According to HSE06, CsMnFeS$_3$ (cesium manganese iron sulfide) (space group C222$_1$, No. 20) has a cell volume of 695.0 Å³ and a number of formula units Z of 4.
According to HSE06, Ti$_2$N (titanium nitride) (space group P-3m1, No. 164) has a cell volume (Z = 1) of 36.46 Å³.
At the r²SCAN+rVV10 level, Mg$_3$Te$_2$S (space group P4$_2$/mmc, No. 131) shows a cell volume (Z = 2) of 434.8 Å³.
According to r2SCAN, NaCl-type InP has a cell volume of 165.9 Å³ and a number of atoms in the cell of 8.
According to r2SCAN, BePbSn$_2$Te$_4$ (beryllium lead tin telluride) (space group P2/m, No. 10) has a cell volume of 240.5 Å³, a number of formula units Z of 1 and a volume per atom of 30.07 Å³.
At the r2SCAN level, the Au-Zn-Al compound Au$_3$ZnAl (space group Cmcm, No. 63) shows a cell volume (Z = 4) of 322.6 Å³.
At the r2SCAN level, PdHg$_4$Cu$_8$Ge$_3$Te$_8$S$_8$ (space group Imm2, No. 44) shows a cell volume of 1531 Å³, a number of atoms in the cell of 64 and a volume per atom of 23.92 Å³.
At the PET-MAD-S 1.6 (machine-learned potential) level, TiW$_2$Ge$_2$ (titanium tungsten germanide) (space group P4/mbm, No. 127) shows a cell volume (10 atoms) of 155.9 Å³.
At the EAM (force field) level, the Ta-Mo compound Ta$_4$Mo (space group R-3m, No. 166) shows a cell volume (hexagonal axes) of 262.1 Å³ and a number of atoms in the cell of 15.
According to GFN1-xTB (tight binding), In$_2$GaAlN$_4$ (indium gallium aluminum nitride) (space group P3m1, No. 156) has a cell volume of 119.3 Å³ and a number of formula units Z of 1.
At the r2SCAN level, the Ba-Sr-Ni compound BaSr$_2$Ni (space group Pnna, No. 52) shows a cell volume (Z = 4) of 706.7 Å³.
At the SevenNet-l3i5 (machine-learned potential) level, TlLaTa$_2$O$_7$ (thallium lanthanum tantalum oxide) (space group P4/mmm, No. 123) shows a cell volume of 173.1 Å³ and a number of atoms in the cell of 11.
At the r2SCAN level, the Fe-Ni compound FeNi$_3$ (space group P4/mmm, No. 123) (remark: not the ground state; doubtful) shows a cell volume of 43.35 Å³, a number of atoms in the cell of 4 and a volume per atom of 10.84 Å³.
According to PBE, NbMo (space group Pm-3m) has a cell volume (Z = 1) of 33.63 Å³ and a volume per atom of 16.81 Å³.
At the rev-vdW-DF2 level, trigonal Ge$_2$Sb$_2$Te$_5$ shows a cell volume (9 atoms) of 273.3 Å³.
According to PET-MAD-S 1.6 (machine-learned potential), Hf2Zr2C3N (space group R3m) has a cell volume (hexagonal axes) of 302.3 Å³ and a number of formula units Z of 3.
At the r2SCAN level, LiBe3H7 (space group C2) shows a cell volume of 181.7 Å³, a number of atoms in the cell of 22 and a volume per atom of 8.260 Å³.
At the TM level, Ta3WSi2 (space group Fmm2) shows a cell volume (24 atoms) of 372.0 Å³.
According to r2SCAN, the U-W-Os compound U$_2$WOs$_2$ (space group Cmcm, No. 63) has a cell volume of 354.8 Å³ and a number of formula units Z of 4.
According to r²SCAN+rVV10, PaTe$_2$ (protactinium telluride) (space group P-3m1, No. 164) has a cell volume (Z = 1) of 115.3 Å³.
According to r2SCAN, the Ba-Pt compound BaPt$_5$ (space group P6/mmm, No. 191) has a cell volume (Z = 1) of 116.4 Å³.
According to PET-OMat-S+D3(BJ) (machine-learned potential), KNa$_2$VO$_4$ (potassium sodium vanadium oxide) (space group I-42m, No. 121) has a cell volume of 241.8 Å³ and a number of atoms in the cell of 16.
At the PET-OMAD-S (machine-learned potential) level, ordered Hf$_{0.5}$Zr$_{0.5}$Pd (space group Pmmm, No. 47) (remark: doubtful) shows a cell volume of 71.83 Å³ and a number of atoms in the cell of 4.
According to MS-PBEl, the Ca-Au-Al compound CaAu$_3$Al$_2$ (space group P6/mmm, No. 191) has a cell volume of 116.2 Å³ and a number of atoms in the cell of 6.